Q: What does r2SCAN+rVV10 give for Na2LiDyCl6 (R3)?
A: The unit cell volume (hexagonal axes) is 711.9 Å³, the number of atoms in the cell is 30 and the volume per atom is 23.73 Å³.

Q: What does r²SCAN give for monoclinic LaSbS2Br2 (#14)?
A: The volume of the unit cell is 1421 Å³ and the number of atoms in the cell is 48.

Task: estimate the r2SCANh result for triclinic Li16Tl15Zn16MnS32 (#1).
Answer: cell volume V 1678 Å³, number of atoms in the cell 80 and volume per atom 20.98 Å³

Task: estimate the rev-vdW-DF2 result for trigonal ScGe2SbTe5 (#156).
Answer: unit-cell volume (Z = 1) 262.4 Å³ and volume per atom 29.16 Å³